DFT results

According to Boltzmann transport at a constant relaxation time (r2SCAN's bands fitted to HSE06's, with spin-orbit coupling), Cs₂Ag₂TiS₄ in P4₂/mcm has a maximum n-type power factor at 600 K (τ = 10 fs) of 8.8 μW/(cm K²), a (S²σ)_max for electron doping along the highest-PF axis (CRTA, τ = 10 fs, T = 600 K) of 9.3 μW/(cm K²), a peak thermoelectric power factor (PF) for holes at 600 K with a constant relaxation time of 10 fs of 12.9 μW/(cm K²), a maximum p-type power factor along the best axis at 600 K (τ = 10 fs) of 18.8 μW/(cm K²), an electron conductivity effective mass at n = 10²¹ cm⁻³ and 600 K of 1.90 m_0 and a thermopower at 600 K for electron doping of 10²¹ cm⁻³ within the constant scattering time approximation of -37.1 uV/K.